At the PBEsol+D3(BJ) level, a sheet of Sb2SSeI2 (Pm) (3 layers) shows an electron effective mass of 0.25 electron masses.
According to r2SCAN, substitutional phosphorus on the silicon site neighboring an oxygen vacancy in low quartz (SiO₂) (remark: the host may rearrange around P_Si–v_O(+2)) has a binding energy (positive if they attract) (P_Si(+1) + v_O(+1) → P_Si–v_O(+2)) of 0.18 eV.
At the HSE06 level, a configurationally random alloy of GaAlSb (Ga fraction 0.489) (#216) shows a computed band gap of 1.4 eV.
At the r2SCAN level, Cu₃Si (#47) shows an electron-phonon coupling constant λ of 0.395 and an electrons' mean free path at 300 K of 12.14 nm.